First-principles data

DFT (r2SCAN) gives FeCo4Pt3 [Immm] a stiffness matrix element C44 of 126 GPa, a stiffness matrix element C55 of 117 GPa and a stiffness matrix element C66 of 131 GPa.

DFT (r2SCAN) predicts that amorphous Fe68B23Nb9 (remark: a learned potential made the glass) has an isochoric specific heat capacity from harmonic phonons at 500 K of 0.479 J g⁻¹ K⁻¹ and an isochoric specific heat capacity from harmonic phonons at 600 K of 0.488 J g⁻¹ K⁻¹.

r²SCAN+D3(BJ) gives C₄F₁₂P₂ [No. 2] (P = 1 GPa) a calculated minimum direct band gap of 4.302 eV.

DFT (r2SCAN) gives NaLiYb₂F₈ [No. 63] an Yb 5d orbital occupancy per atom of 0.9, a band center ε_5d − E_VBM of occupied Yb states of -3.76 eV, an Yb 4f orbital occupancy per atom of 13, a band center ε_4f − E_VBM of occupied Yb states of -1.07 eV, a F 2p orbital occupancy per atom of 5.6 and a band center ε_2p − E_VBM of occupied F states of -2.91 eV.